Simulation summary

Compound & Symmetry & Functional & Remark & Result \\
\hline
Ni6SnAs & P4/mmm & r2SCAN & - & nearest-neighbour Ni–As distance 2.49 Å; shortest Ni–Ni distance 2.49 Å; nearest-neighbour Ni–Sn distance 2.56 Å \\
trigonal B6 Ba1 F2 O24 Si3 Y6 & P3m1 & HSE06 & - & calculated band gap 7.10 eV \\
monolayer MoSSe (S side down) on NiSi2(111) & - & r²SCAN+rVV10 with HSE06 band edges & this method failed a lab check: a barrier's change between two contacts, against spectra & electron injection barrier 0.326 eV; hole injection barrier 1.621 eV \\
monoclinic Al2 Cr1 In1 S6 & C2/c & r2SCAN & - & energy above the hull (EAH) 45 meV per atom; cohesive energy 4.13 eV/atom; crystallographic density Dx 3.40 g/cc \\